Formula; Case; Theory; Remark; Result
melt-quenched amorphous Hf₀.₃₃₃₃O₀.₆₆₆₇; Pt at an interstitial site, EF = E_VBM, μ_Pt = E(fcc Pt) per atom, average over sites; r2SCAN; "the same calculation in HSE06 failed its lab check; a learned potential made the glass"; "ΔEf (charge state +4) -1.88 eV; ΔEf (charge state +3) -1.30 eV; ΔEf (charge state +2) -0.80 eV; ΔEf (charge state +1) 1.23 eV; ΔEf (charge state 0) 2.70 eV; ΔEf (charge state -1) 6.43 eV"
amorphous ZrO2; Sn on Zr's site, mean over sites, Fermi level at the valence band's top, against grey Sn and ω-Zr; r2SCAN; "the same calculation in HSE06 failed its lab check; a learned potential made the glass"; "ΔEf (charge state +1) 5.71 eV; ΔEf (charge state 0) 5.90 eV; ΔEf (charge state -1) 9.46 eV; ΔEf (charge state -2) 11.91 eV"
melt-quenched amorphous In₀.₁₄₂₉Ga₀.₁₄₂₉Zn₀.₁₄₂₉O₀.₅₇₁₄; Cl atom occupying an O site, site mean, εF = ε_VBM, chemical potentials taken from the total energies of the Cl₂ and O₂ molecules; r2SCAN; "the same calculation in HSE06 failed its lab check; a learned potential made the glass"; ΔEf (charge state +1) 0.43 eV
melt-quenched amorphous Hf₀.₁₆₆₇Si₀.₁₆₆₇O₀.₆₆₆₇; Sr atom occupying a Hf site, site-averaged, EF at VBM, μ from fcc Sr and hcp Hf; r2SCAN; "the same calculation in HSE06 failed its lab check; a learned potential made the glass"; "ΔEf (charge state 0) 5.14 eV; ΔEf (charge state -1) 6.19 eV; ΔEf (charge state -2) 7.14 eV"
melt-quenched amorphous Zn₀.₂Sn₀.₂O₀.₆; F atom occupying an O site, site mean, εF = ε_VBM, chemical potentials taken from the total energies of the F₂ and O₂ molecules; HSE06; "this method failed its lab check; a learned potential made the glass"; ΔEf (charge state +1) -3.26 eV
melt-quenched amorphous Si₀.₃₆₃₆N₀.₁₈₁₈O₀.₄₅₄₅; Pt atom occupying a Si site, Δμ_Pt = 0 (fcc Pt), Δμ_Si = 0 (elemental Si), EF − E_VBM = 0, site average; r2SCAN; "the same calculation in HSE06 failed its lab check in oxides; a learned potential made the glass"; "ΔEf (charge state +1) 8.95 eV; ΔEf (charge state 0) 8.79 eV; ΔEf (charge state -1) 10.00 eV; ΔEf (charge state -2) 12.74 eV"
melt-quenched amorphous Al₀.₂₅Hf₀.₁₂₅O₀.₆₂₅; interstitial O, site-averaged, electron reservoir at the VBM and atomic reservoir of O₂ molecules; HSE06; "this method failed its lab check; a learned potential made the glass; the carrier often lies away from the defect"; ΔEf (charge state +1) 0.04 eV
melt-quenched amorphous La₀.₁₈₁₈Si₀.₁₈₁₈O₀.₆₃₆₄; N atom occupying an O site, site mean, εF = ε_VBM, chemical potentials taken from the total energies of the N₂ and O₂ molecules; r2SCAN; "the same calculation in HSE06 failed its lab check; a learned potential made the glass"; "ΔEf (charge state +1) 4.36 eV; ΔEf (charge state 0) 5.39 eV; ΔEf (charge state -1) 6.79 eV"
melt-quenched amorphous Al₀.₂₈₅₇Mg₀.₁₄₂₉O₀.₅₇₁₄; Cl atom occupying an O site, site mean, εF = ε_VBM, chemical potentials taken from the total energies of the Cl₂ and O₂ molecules; HSE06; "this method failed its lab check; a learned potential made the glass"; ΔEf (charge state +1) 0.45 eV